First-principles data

Formula & Space group & Theory & Modulus of the Ce atomic spin moment with SO coupling [Bohr magnetons] & net spin magnetic moment including spin–orbit interaction [μB per formula unit] \\
\hline
lanthanum cerium platinum antimonide LaCePt₂Sb₂ & P3m1, no. 156 & r2SCAN+rVV10 & 0.97 & 1.03 \\